First-principles data

[r²SCAN] Pd5AuBi2 (Pmma, orthorhombic): average Pd Bader charge = -0.19 e, average Au Bader charge = -0.32 e, average Bi Bader charge = 0.64 e